Simulation summary

[rVV10] MgSn2O3 (Pmm2, no. 25), freestanding sheet, 2 layers: cleavage energy = 0.43 J/m2
[SCAN] HfPdMnGa (F-43m, no. 216) (remark: doubtful: it includes the strain energy of another functional's geometry): formation energy = -0.42 eV/atom
[r²SCAN] Nb3Te0.75Au0.25 (Pm-3n, no. 223), chemically disordered alloy: volume = 18.2 Å³/atom
[r²SCAN] HfZrCuIn (P4mm, no. 99): states at Fermi level with spin-orbit coupling = 0.61 per eV per atom
[HSE06] I-42d AgAlSe2(103) on I-42d AgInS2(103), fit 4 (remark: not checked against measurements): valence offset (film less substrate) = 0.09 eV, conduction offset (film less substrate) = 0.95 eV
[HSE06] K3Ni2O4 (P21/m): sizes of the largest moments within atomic spheres (Ni) = 0.80 μB, sizes of the largest moments within atomic spheres (O) = 0.10 μB
[r²SCAN] Ag2AlBSe4 (I-4, no. 82), (101) slab, Se-terminated, with B beneath, from the bulk band edges: surface electron affinity = 4.10 eV
[r²SCAN] LaTaSi3 (P63/mmc, no. 194): shear modulus = 82.8 GPa, Young's modulus = 204 GPa, Poisson ratio = 0.23, density = 6.92 g/cm³, hydrostatic bulk modulus = 126 GPa, universal anisotropy index = 0.02
[r²SCAN] Sc2NiPdC (P4/mmm, no. 123): elastic constant (C11) = 247 GPa, elastic constant (C12) = 57.5 GPa, elastic constant (C13) = 82.1 GPa, elastic constant (C33) = 345 GPa, elastic constant (C44) = 45.6 GPa, elastic constant (C66) = 61.9 GPa
[r2SCAN shifted to the HSE06 gap] Ce2CdZnAs2O2 (P-4m2, no. 115): calculated onset above band gap = 0.33 eV, onset of direct absorption at 10 per μm = 2.08 eV, direct absorption at 589 nm = 11 per μm, efficiency of an ideal solar cell 0.5 μm thick by direct absorption = 21.9 %
[HSE06 with spin–orbit coupling] β-Sr2GeN2, n-type conduction: Seebeck coefficient at 900 K (doping 1e+18 per cm³) = -15 μV/K, Seebeck coefficient at 900 K (doping 1e+19 per cm³) = -22 μV/K, Seebeck coefficient at 900 K (doping 1e+20 per cm³) = -75 μV/K, Seebeck coefficient at 900 K (doping 1e+21 per cm³) = -63 μV/K
[r²SCAN] Mg2Pd4AlSn (R-3m, no. 166), (01-15) slab: surface energy = 1.23 J/m2